DFT results

According to r2SCAN meta-GGA, Zr2Ni2Ge (P4/mbm) has a number of electrons in occupied 4d states per Zr atom of 3.1, an E_F-referenced center of mass of the occupied Zr 4d partial DOS of -2.63 eV, a number of electrons in occupied 3d states per Ni atom of 8.8, an E_F-referenced center of mass of the occupied Ni 3d partial DOS of -2.40 eV, a number of electrons in occupied 4s states per Ge atom of 1.4 and an E_F-referenced center of mass of the occupied Ge 4s partial DOS of -9.25 eV. According to r2SCAN meta-GGA, Ba2AgAu2 (Immm) has a number of electrons in occupied 5p states per Ba atom of 6.0, an E_F-referenced center of mass of the occupied Ba 5p partial DOS of -14.18 eV, a number of electrons in occupied 4d states per Ag atom of 9.9, an E_F-referenced center of mass of the occupied Ag 4d partial DOS of -4.64 eV, a number of electrons in occupied 5d states per Au atom of 9.8 and an E_F-referenced center of mass of the occupied Au 5d partial DOS of -4.50 eV. At the r2SCAN meta-GGA level, Y3Cu2Ga4 (C2/m) shows a number of electrons in occupied 4p states per Ga atom of 2.4 and an E_F-referenced center of mass of the occupied Ga 4p partial DOS of -2.53 eV. According to r2SCAN meta-GGA, LaHfRh (P4/nmm) has a number of electrons in occupied 4d states per Rh atom of 8.3 and an E_F-referenced center of mass of the occupied Rh 4d partial DOS of -2.98 eV. According to r2SCAN meta-GGA, La2Ag4Zn3 (Fmmm) has a number of electrons in occupied 3d states per Zn atom of 10 and an E_F-referenced center of mass of the occupied Zn 3d partial DOS of -7.32 eV. At the r2SCAN meta-GGA level, TiNi2ZnAl4 (I4/mmm) shows a number of electrons in occupied 3p states per Al atom of 2.5 and an E_F-referenced center of mass of the occupied Al 3p partial DOS of -3.98 eV. According to r2SCAN+rVV10, Tl3BrCl2 (Immm) has a number of electrons in occupied 6s states per Tl atom of 1.9, a VBM-referenced center of mass of the occupied Tl 6s partial DOS of -3.78 eV, a number of electrons in occupied 6p states per Tl atom of 0.8, a number of electrons in occupied 4p states per Br atom of 5.3, a VBM-referenced center of mass of the occupied Br 4p partial DOS of -2.03 eV and a number of electrons in occupied 3p states per Cl atom of 5.4. At the r2SCAN meta-GGA level, Sc3Hf3NbN8 (R-3m) shows a number of electrons in occupied 3d states per Sc atom of 1.5, an E_F-referenced center of mass of the occupied Sc 3d partial DOS of -3.99 eV, a number of electrons in occupied 5d states per Hf atom of 2.1, an E_F-referenced center of mass of the occupied Hf 5d partial DOS of -4.70 eV, a number of electrons in occupied 4d states per Nb atom of 2.9 and an E_F-referenced center of mass of the occupied Nb 4d partial DOS of -5.24 eV. At the r2SCAN meta-GGA level, Sr2Au3Zn4In (P-4m2) shows a number of electrons in occupied 5d states per Au atom of 9.8, an E_F-referenced center of mass of the occupied Au 5d partial DOS of -4.85 eV, a number of electrons in occupied 3d states per Zn atom of 10, an E_F-referenced center of mass of the occupied Zn 3d partial DOS of -7.52 eV, a number of electrons in occupied 5s states per In atom of 1.6 and an E_F-referenced center of mass of the occupied In 5s partial DOS of -5.57 eV. At the r2SCAN meta-GGA level, ScHfCu2 (Fm-3m) shows a number of electrons in occupied 3d states per Sc atom of 1.9, an E_F-referenced center of mass of the occupied Sc 3d partial DOS of -2.24 eV, a number of electrons in occupied 5d states per Hf atom of 3.3, an E_F-referenced center of mass of the occupied Hf 5d partial DOS of -2.25 eV, a number of electrons in occupied 3d states per Cu atom of 9.6 and an E_F-referenced center of mass of the occupied Cu 3d partial DOS of -3.57 eV. According to r2SCAN+U, Na3LiCuTeO6 (C2) has a number of electrons in occupied 2p states per O atom of 5.2 and a VBM-referenced center of mass of the occupied O 2p partial DOS of -2.49 eV. At the r2SCAN meta-GGA level, Ba2AuScO6 (R-3m) shows a number of electrons in occupied 2p states per O atom of 5.1 and a VBM-referenced center of mass of the occupied O 2p partial DOS of -1.77 eV. According to r2SCAN meta-GGA, Na4VO4(OH) (Pnma) has a number of electrons in occupied 3d states per V atom of 3.0, a VBM-referenced center of mass of the occupied V 3d partial DOS of -2.62 eV, a number of electrons in occupied 2p states per O atom of 5.0, a VBM-referenced center of mass of the occupied O 2p partial DOS of -1.40 eV, a number of electrons in occupied 1s states per H atom of 0.3 and a VBM-referenced center of mass of the occupied H 1s partial DOS of -4.26 eV. At the r2SCAN+rVV10 level, CsRbSnS3 (C2/m) shows a number of electrons in occupied 5p states per Sn atom of 2.0, a number of electrons in occupied 3p states per S atom of 4.9 and a VBM-referenced center of mass of the occupied S 3p partial DOS of -1.15 eV. At the r2SCAN meta-GGA level, La2Co3Ru (Cm) shows a number of electrons in occupied 4d states per Ru atom of 7.4 and an E_F-referenced center of mass of the occupied Ru 4d partial DOS of -2.30 eV. According to r2SCAN meta-GGA, ScMgZn6 (Amm2) has a number of electrons in occupied 3d states per Sc atom of 2.5, an E_F-referenced center of mass of the occupied Sc 3d partial DOS of -1.70 eV, a number of electrons in occupied 3d states per Zn atom of 10 and an E_F-referenced center of mass of the occupied Zn 3d partial DOS of -7.65 eV. According to r2SCAN meta-GGA, Cu2AuSn (Ama2) has a number of electrons in occupied 5p states per Sn atom of 3.2 and an E_F-referenced center of mass of the occupied Sn 5p partial DOS of -3.91 eV. At the r2SCAN+U level, Na2Fe(SO4)2·2H2O (P21/c) shows a number of electrons in occupied 3d states per Fe atom of 6.2, a VBM-referenced center of mass of the occupied Fe 3d partial DOS of -3.12 eV, a number of electrons in occupied 1s states per H atom of 0.4, a VBM-referenced center of mass of the occupied H 1s partial DOS of -8.70 eV, a number of electrons in occupied 3p states per S atom of 1.2 and a VBM-referenced center of mass of the occupied S 3p partial DOS of -7.62 eV. At the r2SCAN+U level, Ag2Co2GeO6 (C2/m) shows a number of electrons in occupied 4d states per Ag atom of 9.9, a VBM-referenced center of mass of the occupied Ag 4d partial DOS of -2.16 eV, a number of electrons in occupied 3d states per Co atom of 7.2, a VBM-referenced center of mass of the occupied Co 3d partial DOS of -2.19 eV, a number of electrons in occupied 4s states per Ge atom of 0.6 and a VBM-referenced center of mass of the occupied Ge 4s partial DOS of -7.74 eV. According to r2SCAN+rVV10, C8H8CuN4NaO2Se4 (P21/c) has a number of electrons in occupied 2p states per N atom of 3.5, a VBM-referenced center of mass of the occupied N 2p partial DOS of -5.11 eV, a number of electrons in occupied 1s states per H atom of 0.5, a VBM-referenced center of mass of the occupied H 1s partial DOS of -7.50 eV, a number of electrons in occupied 4p states per Se atom of 4.2 and a VBM-referenced center of mass of the occupied Se 4p partial DOS of -2.89 eV. At the r2SCAN meta-GGA level, VCrRuGa (F-43m) shows a number of electrons in occupied 3d states per V atom of 3.8, an E_F-referenced center of mass of the occupied V 3d partial DOS of -2.39 eV, a number of electrons in occupied 3d states per Cr atom of 5.1, an E_F-referenced center of mass of the occupied Cr 3d partial DOS of -2.42 eV, a number of electrons in occupied 4d states per Ru atom of 7.4 and an E_F-referenced center of mass of the occupied Ru 4d partial DOS of -3.06 eV. According to r2SCAN+rVV10, BaLaS2 (P63/mmc) has a number of electrons in occupied 5p states per Ba atom of 6.0, an E_F-referenced center of mass of the occupied Ba 5p partial DOS of -14.29 eV, a number of electrons in occupied 5d states per La atom of 2.1, a number of electrons in occupied 4f states per La atom of 0.2, an E_F-referenced center of mass of the occupied La 4f partial DOS of -3.13 eV and a number of electrons in occupied 3p states per S atom of 4.9. According to r2SCAN meta-GGA, AgScSe2 (Cm) has a number of electrons in occupied 4d states per Ag atom of 9.8, a VBM-referenced center of mass of the occupied Ag 4d partial DOS of -4.22 eV, a number of electrons in occupied 3d states per Sc atom of 1.6, a number of electrons in occupied 4p states per Se atom of 4.8 and a VBM-referenced center of mass of the occupied Se 4p partial DOS of -3.42 eV. According to r2SCAN meta-GGA, Ba2RhZn6 (P-3m1) has a number of electrons in occupied 5p states per Ba atom of 6.0, an E_F-referenced center of mass of the occupied Ba 5p partial DOS of -13.80 eV, a number of electrons in occupied 4d states per Rh atom of 9.0, an E_F-referenced center of mass of the occupied Rh 4d partial DOS of -2.12 eV, a number of electrons in occupied 3d states per Zn atom of 10 and an E_F-referenced center of mass of the occupied Zn 3d partial DOS of -7.35 eV.